DFT results

Calculations on Pt5Cd [P4/mmm] with HSE12 yield a unit cell volume (6 atoms) of 94.15 Å³ and a volume per atom of 15.69 Å³. With PBEsol, we obtain for SnPdPt₂ [P4/mmm, tetragonal] a unit cell volume (4 atoms) of 63.68 Å³. With PET-OMAD-S (machine-learned potential), we obtain for Pd₂HfSi₂ [I4/mmm, tetragonal] a cell volume V (Z = 2) of 153.2 Å³ and a volume per atom of 15.32 Å³. Calculations on ScLaO₃ [P3̄m1, trigonal] with MACE-MPA-0+D3(BJ) (machine-learned potential) yield a unit-cell volume of 136.2 Å³ and a number of atoms in the cell of 10. Calculations on PbMg2Se2Te [Immm] with r²SCAN yield a volume of the unit cell of 310.6 Å³ and a number of atoms in the cell of 12. With SevenNet-l3i5 (machine-learned potential), we obtain for ZrSi₂N₄ [Cc, monoclinic] a unit cell volume (Z = 4) of 310.1 Å³ and a volume per atom of 11.07 Å³. With r2SCAN+rVV10, we obtain for BiTlNa₂ [Fm3̄m, cubic] a unit cell volume of 436.5 Å³, a number of formula units Z of 4 and a volume per atom of 27.28 Å³. Calculations on PdNiCeP₂ [P4/nmm, tetragonal] with r²SCAN yield a cell volume V of 160.9 Å³ and a number of atoms in the cell of 10. With r²SCAN, we obtain for AgBO₂ [Cc, monoclinic] a unit cell volume (16 atoms) of 228.3 Å³ and a volume per atom of 14.27 Å³. Calculations on PbB₄O₇ [Pmn2₁, orthorhombic] with r2SCANh yield a volume of the conventional unit cell (Z = 2) of 204.2 Å³. Calculations on HgCr2Se4 [Fd-3m] with HSE06+D3 (remark: D3 may have made this false) yield a unit-cell volume (56 atoms) of 1206 Å³. With r²SCAN, we obtain for Sc₄PAsSb₂ [P2/m, monoclinic] a unit cell volume of 179.6 Å³, a number of formula units Z of 1 and a volume per atom of 22.45 Å³.